Computed values

| Compound | Space group | Case | Theory | Calculated VBM–CBM gap [eV] | measured |
|---|---|---|---|---|---|
| AlPS3Se | P1 | +1.6% biaxial strain in the (001) plane | HSE06 hybrid DFT | 3.09 | - |
| CeCs2Np3O12 | R-3m | - | r2SCAN meta-GGA | 1.45 | - |
| Cs3TlW2S8 | P-3m1 | - | r2SCAN+rVV10 | 2.12 | - |
| O12P4Sb | P21 | - | HSE06 hybrid DFT | 1.26 | - |
| CuNb2S4 | P3m1 | - | HSE06 hybrid DFT | 0.00 | - |
| CuMnZn6 | P4/mmm | (001)-plane biaxial strain: -2% | r2SCAN meta-GGA | 0.00 | - |
| B2BaHfO6 | R-3c | - | DD-r2SCANH with spin-orbit coupling | 8.36 | - |
| ordered Ba2Al0.5In0.5SnSb | Pm | at the lattice parameters of Ba4AlInSn2As2 | HSE06 hybrid DFT | 0.00 | - |
| Li2InBi | Fm-3m | - | HSE06 hybrid DFT | 0.00 | - |
| B5Cu3Pt9 | P-62m | - | r2SCAN meta-GGA | 0.00 | - |
| perovskite MnO3V | - | - | r2SCAN+U | 0.42 | - |
| Rb3Sc2UTe6 | C2/m | - | HSE06 hybrid DFT | 1.19 | - |
| Cu0.367Ag0.633GaO2 | R-3m | disordered solid solution | HSE06 hybrid DFT | 2.08 | - |
| Al2CoLu | Cmcm | - | PBEsol+U | 0.00 | - |
| β-manganese monoboride | - | - | DFT (PBEsol) | 0.00 | band gap 0 eV (a metal, no gap) |
| Sr2OI2 | Ibam | - | G0W0 with spin-orbit coupling | 5.07 | - |